NiPdP (P-62m) | r2SCAN meta-GGA | lowest optical phonon at the zone centre (negative if imaginary): 90.40 cm⁻¹
Zn0.833Ni2.167V2O8 (Cmce), random-alloy phase | r2SCAN+U | mixing energy: 0.4 meV/atom | interaction parameter: 0.008 eV per shared site | density: 4.87 g/cm³ | volume above Vegard's law: 0.0 %
Ga2In2AsSb3 (P3m1), (11-20) surface, 8.8 Å thick | DFT-LDA | surface ionization energy: 5.0 eV
Pt5CaP2 (Immm) | r2SCAN meta-GGA | reflectance (450 nm): 44 % | reflectance (550 nm): 46 % | reflectance (633 nm): 49 % | reflectance (650 nm): 48 %
Rh4RuV4 (I4/mmm) | r2SCAN meta-GGA | log moment slope with log volume: 12.7 | hydrostatic bulk modulus: 232 GPa
orthorhombic Sr3Sn2O7 (100) grown on trigonal Te (10-10) | r2SCAN+rVV10 with HSE06 band edges | valence offset (film less substrate): -2.40 eV | conduction offset (film less substrate): 1.32 eV
Al2InSb3 (I-4m2) | r2SCAN meta-GGA | elastic constant C33: 77.57 GPa | elastic constant C44: 36.50 GPa | Poisson's ratio (Hill average): 0.266 | Vickers hardness (empirical estimate): 4.336 GPa | longitudinal speed of sound in a polycrystal: 4.368 km/s | transverse speed of sound in a polycrystal: 2.467 km/s
Ga5Tb3 (Pnma) | r2SCAN meta-GGA | mean Bader basin volume (Tb): 18.4 Å³ | mean Bader basin volume (Ga): 22.7 Å³